Simulation summary

Ti3Rh2Zn [P4/mmm] | DFT-r2SCAN | energy above hull 71 meV/atom | cohesive energy 5.00 eV/atom | states at Fermi level 0.94 per eV per atom | unenhanced Sommerfeld coefficient 13.32 mJ/(mol K²) | density 7.70 g/cm³
MgSc4S5 [I4/m] | DFT-r2SCAN | energy above hull 49 meV/atom | cohesive energy 5.24 eV/atom | states at Fermi level 0.45 per eV per atom | unenhanced Sommerfeld coefficient 10.6 mJ/(mol K²) | density 3.42 g/cm³
Y6PtAu5 [Immm] | DFT-r2SCAN | energy above hull 49 meV/atom | cohesive energy 4.94 eV/atom | states at Fermi level 0.55 per eV per atom | unenhanced Sommerfeld coefficient 15.6 mJ/(mol K²) | density 10.44 g/cm³ | formation energy with spin-orbit coupling -0.995 eV/atom
tetragonal Y2Co4AlGe3 [P-4m2] | DFT-r2SCAN | energy above hull 106 meV/atom | cohesive energy 4.72 eV/atom | states at Fermi level 0.71 per eV per atom | unenhanced Sommerfeld coefficient 16.8 mJ/(mol K²) | density 6.93 g/cm³
tetragonal HfV2N [P4/nmm], at the lattice parameters of HfTa2N | PBEsol+DMFT | electronic heat capacity coefficient γ 31.820 mJ/(mol K²)
tetragonal Ba2GaMoO6 [I4/mmm] | r2SCAN+U | vibrational entropy (50 K) 13 J/(mol K) | vibrational entropy (100 K) 56 J/(mol K) | vibrational entropy (200 K) 148 J/(mol K) | vibrational entropy (298 K) 223 J/(mol K) | vibrational entropy (600 K) 379 J/(mol K) | vibrational entropy (1000 K) 502 J/(mol K)
orthorhombic La3NiGe2 [Pnma] | DFT-r2SCAN | energy above hull 2 meV/atom | cohesive energy 4.85 eV/atom | states at Fermi level 0.37 per eV per atom | unenhanced Sommerfeld coefficient 5.28 mJ/(mol K²) | density 6.52 g/cm³
L12 TiAl3 [Pm-3m] | DFT-r2SCAN | heat capacity at constant pressure at 300 K 90.4 J/(mol K) | specific heat at 300 K 0.702 J/(g K) | electrons part of heat capacity 1.6 J/(mol K); vs measured: TiAl3 (I4/mmm): heat capacity = 98.38 J/(mol K) (298 K)
orthorhombic RbPdNp2Se4 [Cmcm] | r2SCAN+rVV10 | cohesive energy 4.76 eV/atom | states at Fermi level 0.38 per eV per atom | unenhanced Sommerfeld coefficient 7.20 mJ/(mol K²) | density 7.50 g/cm³ | formation energy with spin-orbit coupling -1.481 eV/atom
orthorhombic CaAgTaS4 [Cmcm] | r2SCAN+rVV10 | isochoric heat capacity (50 K) 59.5 J/(mol K) | isochoric heat capacity (100 K) 104.3 J/(mol K) | isochoric heat capacity (200 K) 144.2 J/(mol K) | isochoric heat capacity (298 K) 158.9 J/(mol K) | isochoric heat capacity (600 K) 170.1 J/(mol K) | isochoric heat capacity (1000 K) 172.9 J/(mol K)
cubic CrSn [P2_13], at the lattice parameters of CrGe | PBEsol+DMFT | electronic heat capacity coefficient γ 13.024 mJ/(mol K²)
C54-titanium disilicide (TiSi2) | r2SCAN, harmonic, at constant volume | harmonic heat capacity at 298 K by r2SCAN 63.9 J/(mol K); vs measured: heat capacity = 65.49 J/(mol K) (298 K)
trigonal MgAg3Ga7 [P3m1] | DFT-r2SCAN | energy above hull 87 meV/atom | cohesive energy 2.71 eV/atom | states at Fermi level 0.34 per eV per atom | unenhanced Sommerfeld coefficient 8.8 mJ/(mol K²) | density 6.97 g/cm³
tetragonal dicobalt boride (Co2B) [I4/mcm] | DFT-r2SCAN | energy above hull 9 meV/atom | cohesive energy 5.40 eV/atom | states at Fermi level 0.41 per eV per atom | unenhanced Sommerfeld coefficient 2.91 mJ/(mol K²) | density 8.28 g/cm³; vs measured: Sommerfeld coefficient = 13.401 mJ/(mol K²), density = 8100 kg/m³, or 8.1 g/cm³
Ti3CuAg2S8 [R-3m] | PBEsol+DMFT | electronic heat capacity coefficient γ 10.08 mJ/(mol K²)
trigonal Sr2CaO3 [P-3m1] | DFT-r2SCAN | isochoric heat capacity (50 K) 21.0 J/(mol K) | isochoric heat capacity (100 K) 66.0 J/(mol K) | isochoric heat capacity (200 K) 115.2 J/(mol K) | isochoric heat capacity (298 K) 132.0 J/(mol K) | isochoric heat capacity (600 K) 144.6 J/(mol K) | isochoric heat capacity (1000 K) 147.6 J/(mol K)